According to SevenNet-l3i5 (machine-learned potential), SnNi2Y2 (space group Immm) has a volume of the unit cell (Z = 2) of 201.1 Å³. According to r2SCAN+rVV10, ordered MgTe0.75Se0.25 (space group Pmm2) has a volume of the unit cell (8 atoms) of 251.0 Å³ and a volume per atom of 31.38 Å³. According to PBEsol, Y4Ba4Sb3As (space group Amm2) has a volume of the unit cell of 798.1 Å³ and a number of formula units Z of 2. According to PBE, HfN (space group P63/mmc) has a volume of the unit cell of 46.46 Å³, a number of formula units Z of 2 and a volume per atom of 11.62 Å³. At the r2SCAN level, Sr3YFeN4 (space group P-1) shows a volume of the unit cell of 616.3 Å³, a number of formula units Z of 4 and a volume per atom of 17.12 Å³. At the r2SCAN level, LiMoTiZr (space group F-43m) shows a volume of the unit cell of 271.4 Å³ and a number of formula units Z of 4. At the PBE level, Nb2LiNaO6 (space group R3) shows a volume of the unit cell (hexagonal axes, 30 atoms) of 352.8 Å³ and a volume per atom of 11.76 Å³. According to PBE, NiZnSi2O6 (space group C2/c) has a volume of the unit cell of 448.8 Å³, a number of atoms in the cell of 40 and a volume per atom of 11.22 Å³. At the optB88-vdW level, t-zirconium dioxide shows a volume of the unit cell of 69.25 Å³, a number of formula units Z of 2 and a volume per atom of 11.54 Å³. According to r2SCAN, Si2CSn (space group P2/m) has a volume of the unit cell (Z = 2) of 148.4 Å³. At the PBEsol level, Si3P4 (space group Fd-3m) shows a volume of the unit cell (56 atoms) of 945.2 Å³. According to r2SCAN, alpha-bismuth niobate has a volume of the unit cell of 336.2 Å³ and a number of atoms in the cell of 24. At the PBE level, Sn2PbBaO6 (space group P4/mmm) shows a volume of the unit cell (Z = 1) of 143.7 Å³ and a volume per atom of 14.37 Å³. At the HSEsol level, Cr3B4 (space group Immm) shows a volume of the unit cell (Z = 2) of 115.4 Å³. At the r2SCAN level, RhNiSc2 (space group Fm-3m) shows a volume of the unit cell (Z = 4) of 258.4 Å³ and a volume per atom of 16.15 Å³. At the PET-OMat-S (machine-learned potential) level, FeTaO2Te2 (space group P2/m) shows a volume of the unit cell of 112.6 Å³, a number of atoms in the cell of 6 and a volume per atom of 18.77 Å³. According to r2SCAN+rVV10, ThPCl (space group P4/nmm) has a volume of the unit cell of 166.8 Å³, a number of formula units Z of 2 and a volume per atom of 27.80 Å³. At the r2SCAN level, Mo3Ge2 (space group P321) shows a volume of the unit cell (Z = 13) of 1073 Å³. According to PBEsol, Au2Sc (space group I4/mmm) has a volume of the unit cell (Z = 2) of 106.7 Å³. At the PBEsol level, CrB-type vanadium monoboride (space group Cmcm) shows a volume of the unit cell (8 atoms) of 70.81 Å³. At the r2SCAN level, Pd2Y2Si (space group C2/m) shows a volume of the unit cell of 201.0 Å³, a number of formula units Z of 2 and a volume per atom of 20.10 Å³. According to PBEsol, AlGa4InSb6 (space group Pmm2) has a volume of the unit cell of 355.9 Å³ and a number of formula units Z of 1. According to r2SCAN, Bi2Zr6P (space group P-62m) has a volume of the unit cell (9 atoms) of 199.0 Å³. At the r2SCAN level, Cu3AuAg2In4Sn2 (space group Fmm2) shows a volume of the unit cell (Z = 4) of 997.9 Å³.